Simulation summary

Ba2RhNbO6 (space group P63/mmc) was studied in r2SCAN shifted to the HSE06 gap, where its refractive index at 589 nm (across c) equals 2.45 and its refractive index at 589 nm (along c) equals 2.53.
HfNa₂Pb₃S₆ (space group C2/m, #12) was studied in r2SCAN shifted to the HSE06 gap, where its refractive index at 589 nm (along b) equals 2.98, its refractive index at 589 nm (at 5° from a) equals 3.03 and its refractive index at 589 nm (nearly perpendicular to the ab plane) equals 3.30.
Within r2SCAN+rVV10 shifted to the HSE06 gap, C5H9BCl3CuNO3 (space group Cc) is found to have a refractive index at 589 nm (along b) of 1.66, a refractive index at 589 nm (at 4° from a) of 1.78 and a refractive index at 589 nm (nearly perpendicular to the ab plane) of 1.80.
Within r2SCAN shifted to the HSE06 gap, DyMoO₆Pa (space group P4₂nm, #102) is found to have a refractive index at 589 nm (across c) of 2.38 and a refractive index at 589 nm (along c) of 2.49.